crystal & space group & method & remark & result \\
\hline
ordered Sr$_{0.5}$Ca$_{0.5}$Co$_2$P$_2$ & P4/mmm, no. 123 & DFT (r2SCAN) & the magnetic order is undecided & largest site-resolved magnetic moment 0.68 Bohr magnetons; saturation magnetic polarisation J$_s$ 0.20 T; Fermi-level spin polarization magnitude 23 %; energy gain of the FM state over the most stable alternative spin configuration 1 meV per magnetic atom \\
RuZrO$_4$ & Pca2$_1$, no. 29 & DFT (r2SCAN) & - & largest site-resolved magnetic moment 0.97 Bohr magnetons; saturation magnetic polarisation J$_s$ 0.00 T; Fermi-level spin polarization magnitude 0.00 % \\